First-principles data

PBEsol on HSE06 bands run on cubic ordered AlSb₀.₂₅As₀.₇₅ in P-43m, CB electrons finished: charge-carrier drift mobility μ at a temperature of 300 K = 1200 cm² V⁻¹ s⁻¹, weighted carrier mobility at 300 K = 120 cm² V⁻¹ s⁻¹, D(300 K) = 31 cm²/s, momentum scattering time (300 K) = 160 fs, percentage of resistivity due to acoustic-phonon scattering, rounded to the nearest 5 percent = 5, transport effective mass at 300 K = 0.23 m_e
PBEsol on HSE06 bands with spin–orbit coupling run on β-GaSe in P6₃/mmc, mobile holes (h⁺) finished: 300 K charge-carrier drift mobility parallel to the a-axis = 44 cm² V⁻¹ s⁻¹, c-axis drift mobility (300 K) = 240 cm² V⁻¹ s⁻¹
PBEsol on HSE06 bands run on rutile SnO₂, mobile holes (h⁺) finished: 300 K charge-carrier drift mobility parallel to the a-axis = 20 cm² V⁻¹ s⁻¹, c-axis drift mobility (300 K) = 20 cm² V⁻¹ s⁻¹